With DFT (PBEsol), we obtain for Mg2NiPd [Fm-3m] (on the lattice of Mg2NiCu) a lowest Γ-point phonon frequency excluding acoustic modes (imaginary reported as negative) of 135.5 cm^-1.
With DFT (PBEsol), we obtain for scandium monotelluride (ScTe) [#194] (P = 3 GPa) a lowest Γ-point phonon frequency excluding acoustic modes (imaginary reported as negative) of 82.22 cm^-1.
Calculations on Fe4NiGa2 [R-3m] with PET-OMat-S (machine-learned potential) yield a lowest Γ-point phonon frequency excluding acoustic modes (imaginary reported as negative) of 127.9 cm^-1.
With r2SCAN meta-GGA, we obtain for LiCaCoH₆ [#216] (+2% (110) biaxial strain, out-of-plane dimension fixed) a lowest Γ-point phonon frequency excluding acoustic modes (imaginary reported as negative) of 146.5 cm^-1, a ⟨ε_∞⟩ of 3.886 and a direction-averaged n(0) of 1.971.
With r2SCAN meta-GGA, we obtain for Pt₂Cu₂AsPS₄ [#8] (P = 4 GPa) a lowest Γ-point phonon frequency excluding acoustic modes (imaginary reported as negative) of 84.95 cm^-1.
Calculations on K2MgGeSe4 [I-42m] (+3.6% biaxial strain in the (110) plane, other dimensions held) with DFT (PBEsol) yield a lowest Γ-point phonon frequency excluding acoustic modes (imaginary reported as negative) of 68.22 cm^-1, a ⟨ε_∞⟩ of 5.220 and a direction-averaged n(0) of 2.285.
With DFT (PBEsol), we obtain for HfZrWC₂ [#160] a lowest Γ-point phonon frequency excluding acoustic modes (imaginary reported as negative) of 92.13 cm^-1.
With PET-MAD-S 1.6 (machine-learned potential), we obtain for Al5P4As [Imm2] a lowest Γ-point phonon frequency excluding acoustic modes (imaginary reported as negative) of 92.79 cm^-1, an average κ_L at 300 K of 52.61 W/(m K) and an orientation-averaged phonon thermal conductivity at 300 K for isotopically pure material of 52.61 W/(m K).